DFT results

1. AlGaTe₂ (P-6m2), temp. 300 K: r²SCAN+rVV10 κL ∥ a (within one 100 nm grain) 9.2 W/(m K), lattice thermal conductivity along the b axis within a single 100 nm grain 9.2 W/(m K), intragrain lattice thermal conductivity along c for a grain size of 100 nm 0.39 W/(m K)
2. AlCl₆Cs₂Na (Fm-3m): r²SCAN+rVV10 heat of formation -2.19 eV per atom
3. GdK₃O₇Si₂ (P6₃/mcm): r²SCAN root-mean-square displacement of K along one axis at 0 K 0.062 Å, root-mean-square displacement of Gd along one axis at 0 K 0.031 Å, root-mean-square displacement of Si along one axis at 0 K 0.042 Å, root-mean-square displacement of O along one axis at 0 K 0.066 Å
4. Cd₂MgTe₄Zn (I-4): r²SCAN shifted to the HSE06 gap with spin–orbit coupling static refractive index n(0) 2.58, electronic part of the relative permittivity (εel) 6.67, n(589 nm) 2.94, birefringence in the long-wavelength limit 0.014, birefringence at a wavelength of 589 nm 0.019, absorption threshold for vertical transitions at α = 1 μm⁻¹ 1.88 eV